Calculated properties

Crystal, Symmetry, Method, Mean free path of electrons at 300 K in r2SCAN [nm]
hexagonal intermetallic YNi₃Be₂, P6/mmm, "phonons alone in r²SCAN, at 300 K", 10.1